Calculated properties

Task: estimate the DFT (r2SCAN) result for TaW3C4 (P63/mmc).
Answer: cell volume 171.0 Å³, number of formula units Z 2 and volume per atom 10.69 Å³